{"compound": "AgBa₂Cu", "space_group": "P4/mmm, no. 123", "method": "r²SCAN", "density [g/cm³]": 5.780, "mean distance to the nearest neighbour [Å]": 3.440, "lattice constant a [Å]": 3.989, "lattice constant c [Å]": 8.052, "mean distance from the Ag site to its 8 nearest neighbours [Å]": 3.518}